When TlAu2Sb [Pm] is calculated with DFT-PBEsol, the cell volume is 88.89 Å³ and the number of atoms in the cell is 4. We ran Stillinger-Weber (force field) on Cd2HgS3 [I-4m2] and found that its cell volume (Z = 2) is 299.2 Å³. When BaCaBiF [P4/nmm] is calculated with DFT-r2SCAN, the cell volume is 244.9 Å³, the number of atoms in the cell is 8 and the volume per atom is 30.62 Å³. We ran SOGGA on YLaAl4 [F-43m] and found that its cell volume is 498.0 Å³, its number of atoms in the cell is 24 and its volume per atom is 20.75 Å³. When Sr16Ru15O48 [P-1] is calculated with DFT-r2SCAN, the cell volume (Z = 1) is 970.1 Å³. We ran r2SCAN+rVV10 on Hf4CN2S2 [P-3m1] and found that its cell volume (9 atoms) is 132.1 Å³. When VSnTe4 [P-3m1] is calculated with PBE+D3(BJ), the cell volume (6 atoms) is 164.7 Å³. We ran r2SCAN+rVV10 on Sc3Ti5N8 [R-3m] and found that its cell volume (hexagonal axes) is 481.4 Å³ and its number of formula units Z is 3. When Na2ZnO2 [I4/mmm] is calculated with DFT-PBEsol, the cell volume (10 atoms) is 143.1 Å³. We ran DFT-r2SCAN on TiNi2Al [Fm-3m] and found that its cell volume is 200.0 Å³, its number of formula units Z is 4 and its volume per atom is 12.50 Å³. When YScB4C4 [P4/m] is calculated with DFT-r2SCAN, the cell volume (10 atoms) is 96.80 Å³ and the volume per atom is 9.680 Å³. When Mg3Sb2 [P-3m1] is calculated with DFT (LDA), the cell volume (5 atoms) is 125.7 Å³. When WRu3Co2 [P-6m2] is calculated with DFT-PBEsol, the cell volume (Z = 1) is 77.22 Å³. When Ca7Ag16BiSe16 [P-3m1] is calculated with r2SCANh, the cell volume is 935.2 Å³ and the number of atoms in the cell is 40. When WC-type NbN [P-6m2] is calculated with DFT-PBE, the cell volume is 21.73 Å³ and the number of atoms in the cell is 2. When RbPb2Cl5 [P21/c] is calculated with revPBE+D3, the cell volume (32 atoms) is 910.4 Å³. When BiSb3Se6 [P21/m] is calculated with r2SCAN+rVV10, the cell volume (Z = 2) is 568.2 Å³. We ran PET-OMat-S (machine-learned potential) on Mg2Zn3CdSe6 [P1] and found that its cell volume (12 atoms) is 308.6 Å³ and its volume per atom is 25.71 Å³. We ran DFT-r2SCAN on ordered Sn0.25Si0.75 [Pmn21] and found that its cell volume (8 atoms) is 187.1 Å³. We ran r2SCAN-L on MgLi2SnS4 [I-42m] and found that its cell volume (16 atoms) is 346.5 Å³ and its volume per atom is 21.66 Å³. When TaRuN2 [P321] is calculated with DFT-HSE06, the cell volume is 130.7 Å³ and the number of formula units Z is 3. When HfSnS2Te2 [P3m1] is calculated with vdW-DF, the cell volume is 179.2 Å³ and the number of atoms in the cell is 6. We ran DFT-r2SCAN on InSn3 [I4/mmm] (remark: doubtful) and found that its cell volume is 216.4 Å³, its number of atoms in the cell is 8 and its volume per atom is 27.05 Å³. We ran vdW-DF-cx on Mg2AgAu [P4/mmm] and found that its cell volume (Z = 1) is 70.95 Å³.